Crystal	Symmetry	Method	Remark	Result
Sn₂Cu₂AuPd	Cmmm	PBE	-	unit-cell volume 430.7 Å³; number of formula units Z 4
La₃N₂S	P3̄m1	PBEsol	-	unit cell volume 120.4 Å³; number of atoms in the cell 6
hydrogen iodide	Cmc2₁	rev-vdW-DF2	doubtful	unit cell volume (Z = 4) 227.5 Å³; volume per atom 28.44 Å³
thortveitite-type indium digermanate	-	PBEsol	-	unit-cell volume 286.5 Å³; number of atoms in the cell 22
Zn₆SeTe₅	Cm	PBEsol	-	unit-cell volume (Z = 2) 647.1 Å³
RhCoTe₄	P2/m	r2SCAN+rVV10	-	volume of the conventional unit cell (Z = 1) 139.9 Å³
MoC₂	P6₂22	LDA	-	unit cell volume (Z = 3) 76.26 Å³; volume per atom 8.473 Å³
PbSi3Ge4	Pm	r2SCAN	-	unit cell volume 188.6 Å³; number of formula units Z 1
PdPt3Sn4	Pm	r2SCAN	-	cell volume 156.7 Å³; number of atoms in the cell 8
AgFeCl6	P2/m	r2SCAN+U	-	conventional cell volume (16 atoms) 405.0 Å³; volume per atom 25.31 Å³
HgZn2CdS4	Pm	PBEsol	-	unit cell volume 176.5 Å³; number of formula units Z 1
HfIr3B2	P6/mmm	r2SCAN	-	conventional cell volume (Z = 1) 76.98 Å³
SnCu₂Sb	R3̄m	r2SCAN	-	volume of the unit cell (hexagonal axes, Z = 3) 234.6 Å³; volume per atom 19.55 Å³
PtV	P4/mmm	optB86b-vdW	-	unit cell volume (2 atoms) 28.05 Å³
PrSI	R3̄m	r2SCAN+rVV10	-	cell volume (hexagonal axes, Z = 6) 619.6 Å³; volume per atom 34.42 Å³
Ge3Si	P-3m1	PET-OMAD-S (machine-learned potential)	-	volume of the conventional unit cell 175.7 Å³; number of formula units Z 2